Computed values

When ZrNiAl-type SnPdLa is calculated with r2SCAN, the interband ε2 (0.5 eV) is 16, the interband ε2 (0.75 eV) is 32, the interband ε2 (1 eV) is 36, the interband ε2 (1.25 eV) is 25, the interband ε2 (1.5 eV) is 31 and the interband ε2 (2 eV) is 21.
We ran r2SCAN on intermetallic VNi₂Cu (space group P4/mmm, No. 123) and found that its magnetisation is 0.049 T and its spin polarisation at Fermi level is -18 %.
When Fe4PdMn4 (space group I4/mmm) is calculated with PBEsol (remark: doubtful), the density of states within about 0.2 eV of the Fermi level is 1.357 states/eV per atom, the spin polarisation near the Fermi level is -5.86 % and the largest spin moment on one atom is 1.402 μB.
When intermetallic LaMg₅In₇ (space group Imm2, No. 44) is calculated with r2SCAN, the electrons per atom (filled shells, La 5d) is 2.3, the band centre from the Fermi level (filled shells, La 5d) is -2.10 eV, the electrons per atom (filled shells, La 4f) is 0.2, the band centre from the Fermi level (filled shells, La 4f) is -0.91 eV, the electrons per atom (filled shells, In 5s) is 1.4 and the band centre from the Fermi level (filled shells, In 5s) is -5.41 eV.
When a vacant N site (Va_N) in Ga₃AlN₄ (gallium aluminum nitride) (space group Cm, No. 8) (site 2a at 0.44 0 0.77, in the growth that favours it most) is calculated with r2SCAN with HSE06 band edges, the formation energy with Fermi level at valence band top (charge +3) is -1.10 eV, the formation energy with Fermi level at valence band top (charge +2) is -0.74 eV, the formation energy with Fermi level at valence band top (charge +1) is -0.33 eV, the formation energy with Fermi level at valence band top (charge 0) is 2.79 eV, the formation energy with Fermi level at valence band top (charge -1) is 6.20 eV and the formation energy with Fermi level at valence band top (charge -2) is 10.64 eV.
When Ca₉Sn₃N₂ (calcium tin nitride) (space group P3̄m1, No. 164) (at 600 K) is calculated with r2SCAN (remark: metallic, and in good metals electrons carry most of the heat; the lattice part leaves out scattering by electrons, so may be too high), the lattice thermal conductivity (a) is 1.6 W/(m K), the lattice thermal conductivity (b) is 1.6 W/(m K) and the lattice thermal conductivity (c) is 1.5 W/(m K).
We ran r2SCAN+SOC on electrons in RuP3 (space group P-1) (remark: The undoped crystal's own electrons and holes change the coefficient by 10 μV/K or more up to 10¹⁸ per cm³ at 900 K, and the second set's often at heavier doping and lower temperature too. Those values hang on the gap, and on giving electrons and holes the same relaxation time. r2SCAN usually makes a gap too narrow. HSE06 gives these bands a gap of 1.91 eV) and found that its Seebeck coefficient at 900 K (doping 1e+18 per cm³) is -648 μV/K, its Seebeck coefficient at 900 K (doping 1e+19 per cm³) is -502 μV/K, its Seebeck coefficient at 900 K (doping 1e+20 per cm³) is -307 μV/K and its Seebeck coefficient at 900 K (doping 1e+21 per cm³) is -127 μV/K.
When Dy₃Cu₄Ge₄ (dysprosium copper germanide) (space group Immm, No. 71) is calculated with r2SCAN, the bulk modulus is 109 GPa.
When a cubic BaS (100)/trigonal CaCd₂Sb₂ (101̄1) stack is calculated with r2SCAN+rVV10, the work of separation is 0.591 J/m², the shortest distance across is 2.64 Å and the interface dipole is -1.43 eV.
We ran r2SCAN on CaYCo₄Ge₄ (calcium yttrium cobalt germanide) (space group P4/mmm, No. 123) and found that its elastic constant (C11) is 192 GPa, its elastic constant (C12) is 38.7 GPa, its elastic constant (C13) is 60.2 GPa, its elastic constant (C33) is 181 GPa, its elastic constant (C44) is 78.9 GPa and its elastic constant (C66) is 83.1 GPa.
When As on the Li site (As_Li) in Li₂KAsSe₄ (space group I4̄2m, No. 121) is calculated with r2SCAN+rVV10 with HSE06 band edges (remark: further charges may be stable), the zero phonon line (hole capture at charge 0) is 1.00 eV, the relaxation energy (hole capture at charge 0) is 0.43 eV, the mean phonon energy (hole capture at charge 0) is 19 meV, the lower bound on the Huang Rhys factor (hole capture at charge 0) is 22.9, the classical barrier to nonradiative capture (hole capture at charge 0) is 0.18 eV and the emission peak if radiative (hole capture at charge 0) is 0.56 eV.
We ran r2SCAN on Pd2HfIn (space group Fm-3m) and found that its superconducting gap is 0.51 meV, its gap spread is 56 %, its London penetration depth is 58 nm, its coherence length is 110 nm, its Sommerfeld coefficient with phonon enhancement is 9.6 mJ/(K² mol of formula units) and its states of both spins at Fermi level is 0.55 per eV per atom.
We ran PBEsol on B₅P₂AsSb₂ (space group P1, No. 1) (P1 order with 56% unlike pairs) and found that its bulk modulus is 135 GPa.
When the Nb 3d photoelectron line of Nb₃Al₂C (niobium aluminum carbide) (space group P4₁32, No. 213) (reference: niobium, in space group 229) is calculated with r2SCAN, the binding energy from the Fermi level is 203.15 eV, the binding energy shift is 0.85 eV, the initial state part of the shift is 0.78 eV and the screening part of the shift is 0.07 eV.
When Pd₃As (palladium arsenide) (space group I4̄, No. 82) is calculated with r2SCAN, the states at the Fermi level is 0.38 per eV per atom.
When a cubic LaMg₂ (111)/rhombohedral LaAlO₃ (0001) stack is calculated with r2SCAN+rVV10, the shortest distance across is 2.15 Å and the interface dipole is 0.399 eV.